Calculated properties

r2SCAN + SOC gives holes in cubic Tl2TeCl6 [#225] a Seebeck coefficient at 900 K (doping 1e+18 per cm³) of 794 μV/K, a Seebeck coefficient at 900 K (doping 1e+19 per cm³) of 595 μV/K, a Seebeck coefficient at 900 K (doping 1e+20 per cm³) of 396 μV/K and a Seebeck coefficient at 900 K (doping 1e+21 per cm³) of 192 μV/K.
r2SCAN + SOC predicts that electrons in Ba4CaF10 [I4/m] has a Seebeck coefficient at 900 K (doping 1e+18 per cm³) of -616 μV/K, a Seebeck coefficient at 900 K (doping 1e+19 per cm³) of -420 μV/K, a Seebeck coefficient at 900 K (doping 1e+20 per cm³) of -237 μV/K and a Seebeck coefficient at 900 K (doping 1e+21 per cm³) of -104 μV/K.
HSE06 + SOC predicts that mobile electrons in rhombohedral CaAl2O(BO3)2 [#167] has a Seebeck coefficient at 900 K (doping 1e+18 per cm³) of -555 μV/K, a Seebeck coefficient at 900 K (doping 1e+19 per cm³) of -358 μV/K and a Seebeck coefficient at 900 K (doping 1e+20 per cm³) of -171 μV/K.
r2SCAN + SOC predicts that mobile electrons in tetragonal Al2BiAs (aluminum bismuth arsenide) [#122] (remark: The undoped crystal's own electrons and holes change the coefficient by 10 μV/K or more up to 10¹⁸ per cm³ at 900 K, and the second set's often at heavier doping and lower temperature too. Those values hang on the gap, and on giving electrons and holes the same relaxation time. r2SCAN usually makes a gap too narrow. HSE06 gives these bands a gap of 1.08 eV) has a Seebeck coefficient at 900 K (doping 1e+18 per cm³) of -597 μV/K, a Seebeck coefficient at 900 K (doping 1e+19 per cm³) of -423 μV/K, a Seebeck coefficient at 900 K (doping 1e+20 per cm³) of -240 μV/K and a Seebeck coefficient at 900 K (doping 1e+21 per cm³) of -112 μV/K.
r2SCAN + SOC predicts that holes in Na3SbO4 [P2/c] (remark: The holes are so heavy that they may hop rather than move in bands, which the calculation assumes) has a Seebeck coefficient at 900 K (doping 1e+18 per cm³) of 873 μV/K, a Seebeck coefficient at 900 K (doping 1e+19 per cm³) of 674 μV/K, a Seebeck coefficient at 900 K (doping 1e+20 per cm³) of 476 μV/K and a Seebeck coefficient at 900 K (doping 1e+21 per cm³) of 276 μV/K.
HSE06 + SOC predicts that holes in monoclinic Cu2Ga2Te3S [#5] has a Seebeck coefficient at 900 K (doping 1e+18 per cm³) of 634 μV/K, a Seebeck coefficient at 900 K (doping 1e+19 per cm³) of 438 μV/K, a Seebeck coefficient at 900 K (doping 1e+20 per cm³) of 250 μV/K and a Seebeck coefficient at 900 K (doping 1e+21 per cm³) of 110 μV/K.
r2SCAN + SOC gives holes in tetragonal GaVO4 (gallium vanadium oxide) [#82] (remark: The holes are so heavy that they may hop rather than move in bands, which the calculation assumes) a Seebeck coefficient at 900 K (doping 1e+18 per cm³) of 906 μV/K, a Seebeck coefficient at 900 K (doping 1e+19 per cm³) of 707 μV/K, a Seebeck coefficient at 900 K (doping 1e+20 per cm³) of 509 μV/K and a Seebeck coefficient at 900 K (doping 1e+21 per cm³) of 309 μV/K.
r2SCAN + SOC predicts that holes in AgCuS [Pnma] (remark: The undoped crystal's own electrons and holes change the coefficient by 10 μV/K or more up to 10¹⁸ per cm³ at 600 K and up to 10¹⁹ at 900 K, and the second set's often at heavier doping and lower temperature too. Those values, of which some even have their sign reversed, hang on the gap, and on giving electrons and holes the same relaxation time. r2SCAN usually makes a gap too narrow) has a Seebeck coefficient at 900 K (doping 1e+18 per cm³) of -11 μV/K, a Seebeck coefficient at 900 K (doping 1e+19 per cm³) of 342 μV/K, a Seebeck coefficient at 900 K (doping 1e+20 per cm³) of 320 μV/K and a Seebeck coefficient at 900 K (doping 1e+21 per cm³) of 155 μV/K.
HSE06 + SOC predicts that mobile electrons in tetragonal Nb2Ir2InSb (niobium iridium indium antimonide) [#122] has a Seebeck coefficient at 900 K (doping 1e+18 per cm³) of -575 μV/K, a Seebeck coefficient at 900 K (doping 1e+19 per cm³) of -409 μV/K, a Seebeck coefficient at 900 K (doping 1e+20 per cm³) of -220 μV/K and a Seebeck coefficient at 900 K (doping 1e+21 per cm³) of -76 μV/K.
HSE06 + SOC predicts that holes in zircon-type ZrSiO4 has a Seebeck coefficient at 900 K (doping 1e+18 per cm³) of 827 μV/K, a Seebeck coefficient at 900 K (doping 1e+19 per cm³) of 629 μV/K, a Seebeck coefficient at 900 K (doping 1e+20 per cm³) of 432 μV/K and a Seebeck coefficient at 900 K (doping 1e+21 per cm³) of 246 μV/K.
r2SCAN + SOC gives holes in trigonal BaGaSnH (barium gallium tin hydride) [#156] (remark: The undoped crystal's own electrons and holes change the coefficient by 10 μV/K or more up to 10¹⁸ per cm³ at 600 K and up to 10¹⁹ at 900 K, and the second set's often at heavier doping and lower temperature too. Those values hang on the gap, and on giving electrons and holes the same relaxation time. r2SCAN usually makes a gap too narrow. HSE06 gives these bands a gap of 0.69 eV) a Seebeck coefficient at 900 K (doping 1e+18 per cm³) of 39 μV/K, a Seebeck coefficient at 900 K (doping 1e+19 per cm³) of 291 μV/K, a Seebeck coefficient at 900 K (doping 1e+20 per cm³) of 168 μV/K and a Seebeck coefficient at 900 K (doping 1e+21 per cm³) of 94 μV/K.
HSE06 + SOC gives mobile electrons in rhombohedral RbYS2 (rubidium yttrium sulfide) [#166] a Seebeck coefficient at 900 K (doping 1e+18 per cm³) of -676 μV/K, a Seebeck coefficient at 900 K (doping 1e+19 per cm³) of -478 μV/K, a Seebeck coefficient at 900 K (doping 1e+20 per cm³) of -283 μV/K and a Seebeck coefficient at 900 K (doping 1e+21 per cm³) of -114 μV/K.
r2SCAN + SOC gives mobile electrons in trigonal Ho2O2(CN2) [#164] a Seebeck coefficient at 900 K (doping 1e+18 per cm³) of -624 μV/K, a Seebeck coefficient at 900 K (doping 1e+19 per cm³) of -427 μV/K, a Seebeck coefficient at 900 K (doping 1e+20 per cm³) of -241 μV/K and a Seebeck coefficient at 900 K (doping 1e+21 per cm³) of -115 μV/K.
r2SCAN + SOC predicts that holes in orthorhombic CsCuZrSe3 (cesium copper zirconium selenide) [#63] (remark: The undoped crystal's own electrons and holes change the coefficient by 10 μV/K or more up to 10¹⁹ per cm³ at 600 K and up to 10¹⁹ at 900 K, and the second set's often at heavier doping and lower temperature too. Those values hang on the gap, and on giving electrons and holes the same relaxation time. r2SCAN usually makes a gap too narrow. HSE06 gives these bands a gap of 0.95 eV) has a Seebeck coefficient at 900 K (doping 1e+19 per cm³) of 157 μV/K, a Seebeck coefficient at 900 K (doping 1e+20 per cm³) of 199 μV/K and a Seebeck coefficient at 900 K (doping 1e+21 per cm³) of 63 μV/K.
r2SCAN + SOC predicts that holes in Sr2Ta2O7 [Cmcm] has a Seebeck coefficient at 900 K (doping 1e+18 per cm³) of 813 μV/K, a Seebeck coefficient at 900 K (doping 1e+19 per cm³) of 615 μV/K, a Seebeck coefficient at 900 K (doping 1e+20 per cm³) of 417 μV/K and a Seebeck coefficient at 900 K (doping 1e+21 per cm³) of 224 μV/K.
DFT-HSE06 gives holes in orthorhombic Y2W3O12 [#60] (remark: The holes are so heavy that they may hop rather than move in bands, which the calculation assumes) a Seebeck coefficient at 900 K (doping 1e+18 per cm³) of 854 μV/K, a Seebeck coefficient at 900 K (doping 1e+19 per cm³) of 655 μV/K, a Seebeck coefficient at 900 K (doping 1e+20 per cm³) of 457 μV/K and a Seebeck coefficient at 900 K (doping 1e+21 per cm³) of 260 μV/K.